Computed values

According to r²SCAN, Cr₂CoIr₅ (space group Amm2) has an E_above_hull of 56 meV atom⁻¹, a crystal binding energy relative to isolated atoms of 6.08 eV atom⁻¹, a density of states at the Fermi level of 0.76 per eV per atom, an unrenormalized Sommerfeld coefficient γ0 of 14.40 mJ/(mol K²), a volumetric mass density of 17.39 g/cc and a ΔEf with SOC of -0.166 eV atom⁻¹.